Simulation summary

crystal  space group  theory  electron effective mass m* [m0]
La3ReO8  Cmcm  r2SCAN meta-GGA  2.90
Cs₃KCu₂P₂  #6  r²SCAN+rVV10  0.41
ordered SnTe₀.₇₅S₀.₂₅  #31  r²SCAN+rVV10  0.25
CaGaAlSe₄  #63  r2SCAN meta-GGA  0.46
C₁₄H₁₄AgN₅O₂  #13  r²SCAN+rVV10  5.50
Cu3In2GaSe6  C2  r2SCAN meta-GGA  0.05
Sr₂AuP  #166  GGA-PBEsol  0.21
C₁₂H₆N₂O₂S₂  #14  r²SCAN+rVV10  2.90